First-principles data

PBEsol gives TiSiC2 (P63mc) a volume of the unit cell of 92.96 Å³, a number of atoms in the cell of 8 and a volume per atom of 11.62 Å³.

r²SCAN gives TbSc4S5 (R-3m) a volume of the unit cell (hexagonal axes, Z = 3) of 554.1 Å³.

PBE predicts that HfTi2Ni9 (R3m) has a volume of the unit cell (hexagonal axes) of 438.8 Å³ and a number of atoms in the cell of 36.

RPBE+U gives MgHgSe2 (R3m) a volume of the unit cell (hexagonal axes) of 358.5 Å³, a number of formula units Z of 3 and a volume per atom of 29.87 Å³.

HSE06 predicts that ZnGa2GeN4 (Pmn2_1) has a volume of the unit cell (Z = 2) of 181.8 Å³.

r²SCAN gives B33 HfNi a volume of the unit cell of 127.1 Å³, a number of formula units Z of 4 and a volume per atom of 15.89 Å³.

LDA gives Cu2CdSiSTe3 (Cm) a volume of the unit cell (Z = 2) of 392.9 Å³.

r2SCAN+U gives CuZnP2O7 (C2) a volume of the unit cell (22 atoms) of 238.3 Å³.